Calculations on rhombohedral Na<sub>3</sub>(CO<sub>3</sub>)Cl in R-3c, rhombohedral with DFT (r2SCAN) yield an electron mass m* in the basal (ab) plane of 0.51 m0 and an electron effective mass along [001] of 0.59 m0.

Calculations on triclinic C<sub>15</sub>H<sub>10</sub>ClNOS<sub>2</sub> in P-1, triclinic with r2SCAN+rVV10 yield an effective electron mass at 7° to the a direction of 5.6 m0, an electron m* at 13° relative to the a–b plane normal of 19 m0 and an electron effective mass at 12° from the normal to the ac plane of 22 m0.

With DFT (r2SCAN), we obtain for Rb3LuV2O8 in P-3m1 an electron mass m* in the basal (ab) plane of 1.4 m0 and an electron effective mass along [001] of 3.2 m0.

With DFT (r2SCAN), we obtain for tetragonal Hf<sub>2</sub>Pt<sub>2</sub>InBi in I-42d, tetragonal an electron mass m* in the basal (ab) plane of 0.71 m0 and an electron effective mass along [001] of 0.80 m0.

Calculations on monoclinic Rb<sub>2</sub>KVCl<sub>6</sub> in C2/m, monoclinic with r2SCAN+U+rVV10 yield an electron effective mass along b of 8.0 m0 and an effective electron mass at 8° to the a direction of 13 m0.

Calculations on Li2Pb9(P4O13)2(P2O7)2 in P-1 with DFT (r2SCAN) yield an effective electron mass at 15° to the a direction of 0.92 m0, an electron effective mass at 24° from the normal to the ac plane of 1.6 m0 and an electron m* at 13° relative to the a–b plane normal of 1.9 m0.

With r2SCAN+U+rVV10, we obtain for monoclinic CoC<sub>2</sub>O<sub>4</sub>·2H<sub>2</sub>O an effective mass of electrons at an angle of 9° to [101] of 3.3 m0, an effective mass of electrons at an angle of 3° to [10−1] of 5.6 m0 and an electron effective mass along b of 8.0 m0.

With r2SCAN+rVV10, we obtain for monoclinic BiCdO<sub>2</sub>F in P2<sub>1</sub>/m, monoclinic an effective electron mass at 8° to the a direction of 0.66 m0, an electron effective mass along b of 1.0 m0 and an electron m* at 8° relative to the a–b plane normal of 1.3 m0.

Calculations on rhombohedral RbTl<sub>2</sub>Ga<sub>3</sub>F<sub>12</sub> in R-3m, rhombohedral with DFT (r2SCAN) yield an electron mass m* in the basal (ab) plane of 0.96 m0 and an electron effective mass along [001] of 0.50 m0.

With DFT (r2SCAN), we obtain for tetragonal Ho<sub>2</sub>Be<sub>2</sub>SiO<sub>7</sub> in P-42<sub>1</sub>m, tetragonal an electron mass m* in the basal (ab) plane of 0.58 m0 and an electron effective mass along [001] of 0.68 m0.

Calculations on KGdO2 in P63/mmc with DFT (r2SCAN) yield an electron mass m* in the basal (ab) plane of 0.99 m0 and an electron effective mass along [001] of 0.85 m0.

With r2SCAN+rVV10, we obtain for Cs3La2US6 in C2/m a conduction-band effective mass along a of 0.50 m0, an electron effective mass along b of 0.55 m0 and an out-of-plane (⊥ ab) electron effective mass m* of 0.62 m0.

Calculations on triclinic Tc(HF<sub>2</sub>)F<sub>4</sub> in P-1, triclinic with r2SCAN+rVV10 yield an electron effective mass along [001] of 12 m0.

With DFT (r2SCAN), we obtain for triclinic AcCuIrO<sub>5</sub> in P-1, triclinic an effective mass of electrons at an angle of 8° to [10−1] of 2.7 m0, a m<sub>e</sub>* at 11° from b of 4.8 m0 and an effective mass of electrons at an angle of 21° to [101] of 8.0 m0.

With r2SCAN+U, we obtain for K2CrO3 in C2/c an electron effective mass in a direction tilted 2 degrees from the c axis of 3.8 m0 and an electron effective mass along b of 11 m0.

Calculations on C12H18CdN2O6 in C2/c with r2SCAN+rVV10 yield an electron effective mass along [101] of 2.5 m0.

Calculations on orthorhombic Ca<sub>7</sub>IrN<sub>6</sub> in Ibam, orthorhombic with DFT (r2SCAN) yield a conduction-band effective mass along a of 2.1 m0 and an electron effective mass along b of 5.1 m0.

Calculations on Ho(IO3)3 in P21/c with DFT (r2SCAN) yield an effective electron mass at 4° to the a direction of 1.3 m0, an electron effective mass along b of 2.4 m0 and an electron m* at 4° relative to the a–b plane normal of 5.3 m0.

With DFT (r2SCAN), we obtain for tetragonal AcAgOSe in P4/nmm, tetragonal an electron mass m* in the basal (ab) plane of 0.23 m0 and an electron effective mass along [001] of 0.29 m0.

Calculations on rhombohedral CaPuBr<sub>6</sub> in R-3, rhombohedral with r2SCAN+rVV10 yield an electron mass m* in the basal (ab) plane of 26 m0 and an electron effective mass along [001] of 7.7 m0.

Calculations on monoclinic C<sub>4</sub>H<sub>7</sub>KO<sub>6</sub> in Cc, monoclinic with r2SCAN+rVV10 yield an electron effective mass in a direction tilted 14 degrees from the c axis of 2.7 m0, an electron effective mass along b of 4.0 m0 and a conduction-band effective mass 14° off the bc-plane normal of 8.2 m0.

With r2SCAN+rVV10, we obtain for Cs3YAc2S6 in C2/m an electron effective mass along b of 0.51 m0, a conduction-band effective mass 4° off the bc-plane normal of 0.52 m0 and an electron effective mass in a direction tilted 4 degrees from the c axis of 0.60 m0.

With r2SCAN+rVV10, we obtain for Cd4MnSeS4 in I-4 an electron mass m* in the basal (ab) plane of 0.20 m0 and an electron effective mass along [001] of 0.21 m0.

Calculations on orthorhombic Fr<sub>3</sub>IF<sub>2</sub> in Immm, orthorhombic with r2SCAN+rVV10 yield an electron effective mass along b of 0.32 m0, a conduction-band effective mass along a of 0.33 m0 and an electron effective mass along [001] of 0.37 m0.